First-principles data

Q: What does r2SCAN give for the magnesium interstitial (Mg(i)) in Zr7O8N4 [P1, no. 1]?
A: The Eb of one added Mg atom is -1.94 eV, the intercalation voltage for one added Mg atom is -0.97 V, the ΔV on adding one Mg atom is 12.5 Å3 and the net spin moment change of the simulation cell after inserting one magnesium atom is 0.00 Bohr magnetons.